Sc3InGaN5 (space group Imm2) was studied in DFT-HSE06, where its cell volume equals 225.1 Å³ and its number of formula units Z equals 2. tetragonal HfTiMoCu (space group P4mm) was studied in vdW-DF3-opt2, where its volume of the conventional unit cell (Z = 1) equals 64.22 Å³. Within rigid-ion Morse (force field), orthorhombic scandia (space group Pna21) is found to have a volume of the conventional unit cell of 502.1 Å³ and a number of atoms in the cell of 40. V2ZnC (space group P63/mmc) was studied in DFT-r2SCAN, where its conventional cell volume equals 94.32 Å³, its number of formula units Z equals 2 and its volume per atom equals 11.79 Å³.